DFT results

Task: estimate the HSE result for PuAsSe (P4/nmm).
Answer: theoretical density 9.55 g cm⁻³

Task: estimate the GGA-PBE result for YTe (Cmcm).
Answer: theoretical density 5.32 g cm⁻³, E_hull (compound itself excluded from the hull) 87 meV per atom, cohesion energy 4.57 eV/atom and density of states at the Fermi level 0.57 per eV per atom

Q: What does r²SCAN give for ScTiNi2Sn2 (R3m)?
A: The theoretical density is 6.82 g cm⁻³, the E_hull (compound itself excluded from the hull) is 6 meV per atom, the cohesion energy is 4.70 eV/atom and the density of states at the Fermi level is 0.55 per eV per atom.

Q: What does r²SCAN give for Sr3Co2O6 (Immm)?
A: The theoretical density is 5.35 g cm⁻³, the E_hull (compound itself excluded from the hull) is 30 meV per atom and the cohesion energy is 5.16 eV/atom.

Q: What does r²SCAN give for VW4Si2B (I4/mcm)?
A: The theoretical density is 13.54 g cm⁻³, the E_hull (compound itself excluded from the hull) is 40 meV per atom, the cohesion energy is 6.81 eV/atom and the density of states at the Fermi level is 0.48 per eV per atom.

Q: What does r2SCAN+rVV10 give for HoCCl (C2/m)?
A: The theoretical density is 6.11 g cm⁻³, the E_hull (compound itself excluded from the hull) is 24 meV per atom and the density of states at the Fermi level is 0.22 per eV per atom.

Task: estimate the r²SCAN result for Hf2GeO6 (C2/c).
Answer: theoretical density 8.95 g cm⁻³ and cohesion energy 6.86 eV/atom

Task: estimate the GGA-PBEsol result for NbCo2Ga (P4/mmm).
Answer: theoretical density 9.300 g cm⁻³, ⟨dNN⟩ 2.502 angstrom, cell length a 2.763 angstrom, lattice parameter c 6.560 angstrom and average nearest-neighbor distance at the 8-coordinate Ga site 2.450 angstrom

Task: estimate the GGA-PBEsol result for CsRbH2 (P4/mmm).
Answer: theoretical density 3.192 g cm⁻³, ⟨dNN⟩ 3.058 angstrom, average distance d_avg from Cs to the 6 nearest atoms 3.060 angstrom and average distance d_avg from Rb to the 6 nearest atoms 3.060 angstrom

Task: estimate the r²SCAN result for ScPd2Sb (Fm-3m).
Answer: theoretical density 8.90 g cm⁻³, cohesion energy 4.54 eV/atom and density of states at the Fermi level 0.32 per eV per atom

Q: What does r²SCAN give for U2V (P6/mmm)?
A: The theoretical density is 17.11 g cm⁻³, the cohesion energy is 5.29 eV/atom and the density of states at the Fermi level is 1.102 per eV per atom.

Q: What does GGA-PBE give for SbOF (P2/c)?
A: The theoretical density is 4.77 g cm⁻³ and the cohesion energy is 4.02 eV/atom.

Task: estimate the r²SCAN result for LaPtGe (P63/mmc).
Answer: theoretical density 9.76 g cm⁻³, E_hull (compound itself excluded from the hull) 34 meV per atom, cohesion energy 5.67 eV/atom and density of states at the Fermi level 1.01 per eV per atom

Task: estimate the GGA-PBE result for Ta2ReSe6 (Cm).
Answer: theoretical density 7.82 g cm⁻³, E_hull (compound itself excluded from the hull) -29 meV per atom, cohesion energy 5.13 eV/atom and density of states at the Fermi level 0.30 per eV per atom

Q: What does r²SCAN give for K3MoO3F3 (R3)?
A: The theoretical density is 3.10 g cm⁻³, the E_hull (compound itself excluded from the hull) is -35 meV per atom and the cohesion energy is 4.61 eV/atom.

Q: What does r²SCAN give for Th2Pt5In4 (I4/mmm)?
A: The theoretical density is 13.15 g cm⁻³, the E_hull (compound itself excluded from the hull) is 172 meV per atom, the cohesion energy is 5.32 eV/atom and the density of states at the Fermi level is 0.38 per eV per atom.